| compound | space group | system | functional | remark | result |
|---|---|---|---|---|---|
| Tl2U2S5 | Cmce | - | r2SCAN+rVV10 | - | mean Bader charge (Tl) 0.63 e; mean Bader charge (U) 2.07 e; mean Bader charge (S) -1.08 e |
| LaY4Si2O12 | C2/m | - | SevenNet-0 (machine-learned potential) | - | elastic Debye temperature 509.6 K |
| Pt2Si | I4/mmm | - | the RPA on the bulk modulus (on r2SCAN's orbitals) | - | bulk modulus by the RPA 231.2 GPa |
| orthorhombic CuLa4Ge3 | No. 25 | - | r2SCAN | - | plasma frequency 1.84 eV; rms Fermi velocity 2.58 ×10⁵ m/s; resistivity times mean free path 39.7 ×10⁻¹⁶ Ω m²; lowest plasma frequency 1.20 eV; highest plasma frequency 2.51 eV; resistivity times mean free path along best axis 22.4 ×10⁻¹⁶ Ω m² |
| Pd2InSi | Pmmn | - | r2SCAN | - | absorption of a small sphere in water (400 to 700 nm) 16 μm²/μm³; absorption of a small sphere in water (700 to 1350 nm) 6.2 μm²/μm³ |
| monoclinic Ni2WV | No. 11 | no spin | r2SCAN | - | volume 12.5 Å³ per atom |
| orthorhombic IrNi5 | No. 38 | - | r2SCAN | - | states at the Fermi level per eV per atom of its element (Ni 3d) 1.24; states at the Fermi level per eV per atom of its element (Ir 5d) 0.93 |
| monoclinic VKCsCl6 | No. 8 | - | r2SCAN+U+rVV10 | - | energy above hull 28 meV/atom; density 3.01 g/cm³ |
| K4PuO4 | P-1 | - | r2SCAN+rVV10 | - | electrons outside the atoms per formula unit 0.41 |
| rhombohedral COSe | No. 160 | on the lattice of COS | HSE06+D3 | - | calculated smallest direct gap 5.290 eV; shear modulus (Hill average) 4.36 GPa; Young's modulus (Hill average) 11.23 GPa; elastic constant C11 12.06 GPa; elastic constant C12 5.25 GPa; elastic constant C13 2.51 GPa |
| triclinic SrCaCoP2O8 | No. 2 | - | r2SCAN+U | - | bulk over shear modulus 2.15; longitudinal sound speed 5.98 km/s; transverse sound speed 3.20 km/s; mean sound speed 3.58 km/s; Debye temperature 458 K; minimum lattice thermal conductivity 1.3 W/(m K) |
| cubic Ga2Ti3O | No. 213 | - | r2SCAN | - | mean Bader basin volume (Ti) 11.1 Å³; mean Bader basin volume (Ga) 18.0 Å³; mean Bader basin volume (O) 10.1 Å³ |
| m-HfO2 | - | sulfur–lanthanum defect pair (SO–LaHf) | r2SCAN | La_Hf–S_O(+5) may not be converged; the host may rearrange around La_Hf–S_O(+3); the host may rearrange around La_Hf–S_O(+5); a level of La_Hf–S_O may be missing | transition level above valence band (+5/+3) 0.38 eV |
| YMoN3 | C2/c | (100) surface | r2SCAN | - | surface energy 1.59 J/m² |
| tetragonal Co2MgLaGe2 | No. 99 | - | r2SCAN | - | interband ε2 (0.5 eV) 30; interband ε2 (0.75 eV) 32; interband ε2 (1 eV) 21; interband ε2 (1.25 eV) 16; interband ε2 (1.5 eV) 14; interband ε2 (2 eV) 16 |
| Hf6NiP2 | P-62m | - | r2SCAN | - | shear modulus 86.9 GPa; Young's modulus 219 GPa; Poisson ratio 0.26; density 12.3 g/cm³; hydrostatic bulk modulus 151 GPa; universal anisotropy index 0.22 |
| tetragonal PdIrLa2C | No. 123 | - | r2SCAN | - | states at Fermi level with spin-orbit coupling 0.40 per eV per atom |
| tetragonal GaMnAg2Se4 | No. 82 | - | r2SCAN+rVV10 | - | magnetisation 0.24 T; spin polarisation at Fermi level 100 % |
| Mg2SiO4 | P-3m1 | Li on Mg's site, site 3f at 0.5 0 0.5 | r2SCAN with HSE06 band edges | further charges may be stable | zero phonon line (electron capture at charge 0) 4.79 eV; relaxation energy (electron capture at charge 0) 1.38 eV; mean phonon energy (electron capture at charge 0) 78 meV; lower bound on the Huang Rhys factor (electron capture at charge 0) 17.7; classical barrier to nonradiative capture (electron capture at charge 0) 2.10 eV; emission peak if radiative (electron capture at charge 0) 3.41 eV |
| monoclinic Ni2MgCa2 | No. 15 | - | r2SCAN | - | states at the Fermi level per eV per atom of its element (Ca 3d) 0.27; states at the Fermi level per eV per atom of its element (Ni 3d) 0.37 |
| rhombohedral Fe8Zr3Ge | No. 160 | - | r2SCAN | - | magnetic moment 1.33 μB per atom |
| Be3Co/a-Al2O3 | - | - | r2SCAN with HSE06 band edges | a learned potential made the glass; doubtful | hole barrier 4.642 eV |
| Ba2ZnTeS5 | Cmc21 | - | r2SCAN+rVV10 | - | field gradient Vzz (Zn) 8.86 ×10²¹ V/m²; field gradient's asymmetry (Zn) 0.18; quadrupole coupling size (Zn) 26.1 MHz; highest NQR line (Zn) 7.79 MHz; field gradient Vzz (Te) -12.3 ×10²¹ V/m²; field gradient's asymmetry (Te) 0.64 |
| monoclinic RuBiO4 | No. 14 | - | r2SCAN | - | electrons per atom (filled shells, O 2p) 4.9; band centre from the valence band top (filled shells, O 2p) -3.66 eV |